First-principles data

Task: estimate the r2SCAN+rVV10 result for Ag2HgSnS4 (space group Pmn21).
Answer: lowest zone-center optical phonon frequency 18 cm-1, maximum zone-center phonon frequency with LO-TO splitting 360 cm-1 and largest eigenvalue of the static dielectric tensor 17.4

Task: estimate the r2SCAN+rVV10 result for skutterudite Ge₃Ir₂S₃.
Answer: lowest zone-center optical phonon frequency 84 cm-1, maximum zone-center phonon frequency with LO-TO splitting 391 cm-1 and mean polar phonon frequency 187 cm-1

Task: estimate the r²SCAN result for MgVO3 (space group Cmcm).
Answer: lowest zone-center optical phonon frequency 93 cm-1